First-principles data

According to r2SCAN with HSE06 band edges, Mg on Y's site in Y3TaO7 (C2221) (site 8c at 0.23 0.27 0.26, in the growth that favours it most) (remark: further charges may be stable) has a defect formation energy of the +3 charge state for E_F at the valence band edge of -0.63 eV, a defect formation energy of the +2 charge state for E_F at the valence band edge of -0.08 eV, a defect formation energy of the +1 charge state for E_F at the valence band edge of 0.91 eV and a defect formation energy of the -1 charge state for E_F at the valence band edge of 3.03 eV. According to r2SCAN with HSE06 band edges, Sn_i in ilmenite-type SnMgO3 (in the growth limit that most favours this defect) has a defect formation energy of the +4 charge state for E_F at the valence band edge of -7.96 eV, a defect formation energy of the +1 charge state for E_F at the valence band edge of 4.17 eV and a defect formation energy of the 0 charge state for E_F at the valence band edge of 7.95 eV. At the r2SCAN with HSE06 band edges level, H_i in Zn2As2O7 (No. 15) (in the growth limit that most favours this defect) shows a defect formation energy of the +1 charge state for E_F at the valence band edge of -1.87 eV and a defect formation energy of the -1 charge state for E_F at the valence band edge of 5.09 eV. At the r2SCAN with HSE06 band edges level, H_i in Ga3InN4 (No. 8) (in the growth limit that most favours this defect) shows a defect formation energy of the +1 charge state for E_F at the valence band edge of -0.05 eV, a defect formation energy of the 0 charge state for E_F at the valence band edge of 2.11 eV and a defect formation energy of the -1 charge state for E_F at the valence band edge of 4.82 eV. According to r2SCAN with HSE06 band edges, B_Ge in AuRb3Ge4 (No. 59) (defect at 4f (0.55, 0.25, 0.56), synthesis conditions under which it forms most readily) has a defect formation energy of the -1 charge state for E_F at the valence band edge of 2.73 eV. At the r2SCAN with HSE06 band edges level, Ba_K in benitoite-type MgKP3O9 (in the growth limit that most favours this defect) shows a defect formation energy of the +1 charge state for E_F at the valence band edge of -2.96 eV, a defect formation energy of the 0 charge state for E_F at the valence band edge of 3.20 eV and a defect formation energy of the -1 charge state for E_F at the valence band edge of 7.85 eV. At the r2SCAN with HSE06 band edges level, S_O in SbP5O14 (No. 62) (8d (0.01, 0.63, 0.16), at the defect's most favourable chemical potentials) (remark: further charges may be stable) shows a defect formation energy of the +2 charge state for E_F at the valence band edge of -1.64 eV, a defect formation energy of the +1 charge state for E_F at the valence band edge of -1.24 eV and a defect formation energy of the 0 charge state for E_F at the valence band edge of 0.61 eV. According to r2SCAN+rVV10 with HSE06 band edges, Pr_Rb in Pr3Rb3P4S16 (No. 2) (Wyckoff 2i, x = 0.23, y = 0.42, z = 0.65, growth conditions giving the defect its lowest formation energy) (remark: further charges may be stable) has a defect formation energy of the +2 charge state for E_F at the valence band edge of -1.37 eV, a defect formation energy of the +1 charge state for E_F at the valence band edge of 0.83 eV and a defect formation energy of the 0 charge state for E_F at the valence band edge of 2.73 eV. According to r2SCAN with HSE06 band edges, Si_Ga in AlGa3O6 (No. 148) (6c position, (x, y, z) = (0, 0, 0.07), growth chemical potentials minimizing the defect's E_form) has a defect formation energy of the +1 charge state for E_F at the valence band edge of -2.86 eV and a defect formation energy of the 0 charge state for E_F at the valence band edge of 2.40 eV. According to r2SCAN+rVV10 with HSE06 band edges, S_O in C12H10CdN2O8 (No. 13) (Wyckoff 4g, x = 0.25, y = 0.05, z = 0.2, equilibrium with the decomposition phases) has a defect formation energy of the +1 charge state for E_F at the valence band edge of 0.33 eV and a defect formation energy of the 0 charge state for E_F at the valence band edge of 0.10 eV. According to r2SCAN with HSE06 band edges, C_O in SmRbO2 (No. 166) (in the growth limit that most favours this defect) (remark: further charges may be stable) has a defect formation energy of the +4 charge state for E_F at the valence band edge of -4.49 eV, a defect formation energy of the +1 charge state for E_F at the valence band edge of 2.58 eV, a defect formation energy of the 0 charge state for E_F at the valence band edge of 4.68 eV and a defect formation energy of the -1 charge state for E_F at the valence band edge of 8.00 eV. At the r2SCAN+rVV10 with HSE06 band edges level, Mg on Al's site in InAl2Sb3 (Cc) (site 4a at 0.0 0.25 0.5, in the growth that favours it most) shows a defect formation energy of the 0 charge state for E_F at the valence band edge of 0.89 eV and a defect formation energy of the -1 charge state for E_F at the valence band edge of 0.92 eV.